La3Ni (space group Pnma) was studied in rVV10, where its magnetic moment equals 0.00 μB/formula unit. CdMnO7V2 (space group C2) was studied in PBEsol0 (remark: other calculations of this phase find no net moment), where its magnetic moment equals 5.00 μB/formula unit. Within r2SCAN+U, Mg3MnFe4Mo4O16 (space group C2/m) is found to have a magnetic moment of 0.00 μB/formula unit. MgTe2Zn (space group P-4m2) was studied in r2SCAN+rVV10, where its magnetic moment equals 0.00 μB/formula unit.